orthorhombic Zr2NbCo4Ge4 (Imm2, No. 44); SevenNet-0 (machine-learned potential); volume of the unit cell (22 atoms) 327.9 Å³; volume per atom 14.90 Å³
omeiite (OsAs2) (Pnnm); vdW-DF-cx+U; volume of the unit cell (6 atoms) 102.4 Å³
tetragonal VP (I4_1md, No. 109); DFT-PBEsol; unit cell volume 103.0 Å³; number of formula units Z 4
thiospinel CuTi2S4 (Fd-3m, No. 227); DFT (LDA); unit cell volume 937.2 Å³; number of atoms in the cell 56; volume per atom 16.74 Å³
orthorhombic ScV3N4 (Cmmm, No. 65); DFT-r2SCAN; conventional cell volume (Z = 2) 146.8 Å³; volume per atom 9.172 Å³
orthorhombic CuPI5 (Pnnm, No. 58); r2SCAN+rVV10; unit-cell volume (28 atoms) 1045 Å³
orthorhombic Y(CN2)I (Pmmn, No. 59); r2SCAN+rVV10; cell volume (Z = 2) 217.5 Å³; volume per atom 21.75 Å³
rhombohedral ScPO3 (R3m, No. 160); DFT-r2SCAN; unit-cell volume (hexagonal axes, 15 atoms) 213.9 Å³
orthorhombic BiAs3O6 (P2_12_12, No. 18); r2SCAN+rVV10; cell volume V 630.0 Å³; number of formula units Z 4
natrotantite (Na2Ta4O11); DFT-r2SCAN; cell volume (hexagonal axes) 1226 Å³; number of atoms in the cell 102
trigonal Zr6CN (P-31c, No. 163); DFT-r2SCAN; volume of the unit cell 299.5 Å³; number of formula units Z 2
cubic LaYAgZn (F-43m, No. 216); SOGGA; volume of the conventional unit cell 385.7 Å³; number of atoms in the cell 16